formula & symmetry & method & result \\
\hline
TaSiBi & P4/nmm & PET-OMAD-S (machine-learned potential) & cell volume V (Z = 2) 115.3 Å³ \\
diamond cubic Si & Fd-3m & LDA & unit cell volume (8 atoms) 157.5 Å³ \\
PbTaO3 & Pm-3m & MACE-MPA-0 (machine-learned potential) & cell volume (5 atoms) 68.63 Å³ \\
La5AsS4 & I4/mmm & r²SCAN & volume of the unit cell (Z = 2) 527.8 Å³; volume per atom 26.39 Å³ \\
Ba$_2$Ir$_3$Pt & #12 & PET-OMat-S (machine-learned potential) & volume of the unit cell (24 atoms) 508.3 Å³; volume per atom 21.18 Å³ \\
AgCuGa$_2$S$_2$Te$_2$ & #5 & r²SCAN & unit cell volume 387.1 Å³; number of atoms in the cell 16 \\
Zr3TiO8 & C222 & MACE-MPA-0 (machine-learned potential) & conventional cell volume 340.6 Å³; number of formula units Z 2; volume per atom 14.19 Å³ \\
PbBiTe$_4$ & #166 & r²SCANh & conventional cell volume (hexagonal axes, Z = 6) 1278 Å³ \\
MnTe2S6 & C2/m & r²SCAN+rVV10 & cell volume (Z = 2) 412.9 Å³ \\
Na$_3$PtO$_4$ & #13 & r²SCAN & volume of the unit cell 185.0 Å³; number of formula units Z 2 \\
LiTaN$_2$ & #166 & r²SCAN+rVV10 & cell volume (hexagonal axes, Z = 3) 123.6 Å³; volume per atom 10.30 Å³ \\
potassium triniobate & #63 & LAK & cell volume (Z = 4) 729.6 Å³ \\
LaZn2In & Fm-3m & GGA-PBEsol & cell volume (Z = 4) 339.6 Å³ \\
GaAlB2N4 & P3m1 & GGA-PBEsol & volume of the conventional unit cell 133.8 Å³; number of formula units Z 2 \\
mercuric chloride & #62 & r²SCAN+D3(BJ) & volume of the conventional unit cell (12 atoms) 321.6 Å³; volume per atom 26.80 Å³ \\
cadmium antimonide & #61 & r²SCAN & unit cell volume 471.0 Å³; number of atoms in the cell 16 \\